First-principles data

Compound	Space group	Functional	Unit-cell volume [Å³]	Number of formula units Z
Al2Zn2Ba	P4/mmm	optPBE-vdW	114.5	1